First-principles data

| crystal | symmetry | theory | mass that the first step gives off as S [%] |
|---|---|---|---|
| Hg3BeS4 | No. 121 | r2SCAN meta-GGA | 13.0 |